r2SCAN+D3(BJ) predicts that CuNbO₇Se₂ (space group Cmcm) has a cell volume V (Z = 4) of 578.6 Å³.
DFT-PBEsol gives O₂Sn (space group Fd3̄m) a cell volume V of 716.9 Å³ and a number of formula units Z of 16.
DFT-PBEsol gives AlBi₂CoO₆ (space group R3) a cell volume V (hexagonal axes) of 326.1 Å³ and a number of atoms in the cell of 30.
DFT-PBEsol gives Rb3AuBr2 (space group Immm) a cell volume V of 483.8 Å³ and a number of formula units Z of 2.
DFT-PBEsol predicts that Nb₄PtRu₃Si₈ (space group I4̄2m) has a cell volume V (Z = 2) of 471.7 Å³.
r2SCAN+rVV10 gives Cs5InTe4 (space group P-42m) a cell volume V of 538.1 Å³ and a number of atoms in the cell of 10.
DFT-PBE predicts that Mo₃PdPt₂Si₃ (space group P3m1) has a cell volume V of 158.4 Å³ and a number of atoms in the cell of 9.
r2SCAN+rVV10 predicts that B₇BeLa₂ (space group Pnma) has a cell volume V of 475.2 Å³ and a number of atoms in the cell of 40.
DFT-HSE06 predicts that Cd5HgSe4Te2 (space group P3m1) has a cell volume V (Z = 1) of 373.4 Å³.
PBE+D3(BJ) predicts that HgMgS₁₀ (space group C2/m) has a cell volume V of 527.6 Å³, a number of atoms in the cell of 24 and a volume per atom of 21.98 Å³.
DFT-HSE06 predicts that AgAl4 (space group R-3m) has a cell volume V (hexagonal axes) of 247.6 Å³ and a number of formula units Z of 3.
DFT-PBE gives O₆Pb₂TiZr (space group Pmm2) a cell volume V (10 atoms) of 139.6 Å³.
DFT-HSE06 predicts that CoSi (space group C2/m) has a cell volume V (Z = 8) of 181.2 Å³.
DFT-r2SCAN gives C₂Hf₃Sb (space group P6₃/mmc) a cell volume V of 187.8 Å³ and a number of atoms in the cell of 12.
rev-vdW-DF2 predicts that MgIBr (space group R3m) has a cell volume V (hexagonal axes) of 550.4 Å³, a number of atoms in the cell of 18 and a volume per atom of 30.58 Å³.
r2SCAN+rVV10 gives InLiTe₂ (space group P4̄m2) a cell volume V (4 atoms) of 129.8 Å³ and a volume per atom of 32.46 Å³.
DFT-r2SCAN gives BaInPd₂ (space group Pnma) a cell volume V (Z = 4) of 393.4 Å³ and a volume per atom of 24.59 Å³.
DFT-PBEsol predicts that TiSn2 (space group I4/mcm) has a cell volume V of 259.8 Å³ and a number of formula units Z of 4.
HISS+SOC predicts that CdClIO₂PbSr (space group Cm) has a cell volume V of 343.2 Å³ and a number of formula units Z of 2.
DFT (LDA) predicts that Ag₂In₂SSe₃ (space group C2) has a cell volume V of 408.8 Å³ and a number of atoms in the cell of 16.
DFT-PBEsol gives Zr3CuAl3Si2 (space group P-62m) a cell volume V of 146.7 Å³ and a number of atoms in the cell of 9.
DFT-PBEsol predicts that AgGaPd₂ (space group P4/mmm) has a cell volume V of 59.40 Å³, a number of formula units Z of 1 and a volume per atom of 14.85 Å³.
DFT-r2SCAN predicts that Ag₁₅Pt (space group P6̄m2) has a cell volume V (16 atoms) of 274.6 Å³.
PET-MAD-S 1.6 (machine-learned potential) gives AlGa₃Sr₂ (space group Cm) a cell volume V of 286.5 Å³, a number of formula units Z of 2 and a volume per atom of 23.87 Å³.